Computed values

Pt in place of Ti at the interface of Ti5Si3(10-11) on Si(001) (1.69×10¹⁴ per cm²) was studied in HSE06 hybrid DFT (remark: another sort of site lies lower; a nearly equal site gives another shift; an idealized interface; the same calculation in r2SCAN failed its lab check), where its shift of the electron barrier (doped less clean) equals 0.37 eV. As substituting for Si at the C54-TiSi$_{2}$(311)/Si(111) interface (0.43×10¹⁴/cm²) was studied in r2SCAN meta-GGA (remark: an idealized interface; this method failed its lab check), where its shift of the electron barrier (doped less clean) equals 0.00 eV.